{"formula": "Cs2LiGaCl6", "sg": "P-3m1, #164", "xc": "r²SCAN+rVV10", "density-of-states mass of conduction electrons [m_0]": 0.99, "N_c at 300 K [per cm³]": 2.5e+19, "energy separation to the next conduction band [eV]": 2.94, "m_h* [m_0]": 2.7, "m_h* (DOS) [m_0]": 2.4, "hole effective density of states (Nv) at 300 K [per cm³]": 9.1e+19}
{"formula": "Na2PSeS2", "sg": "C2/m, #12", "xc": "r2SCAN", "density-of-states mass of conduction electrons [m_0]": 0.67, "N_c at 300 K [per cm³]": 1.4e+19, "energy separation to the next conduction band [eV]": 0.71, "m_h* [m_0]": 1.8, "m_h* (DOS) [m_0]": 4.2, "hole effective density of states (Nv) at 300 K [per cm³]": 2.1e+20}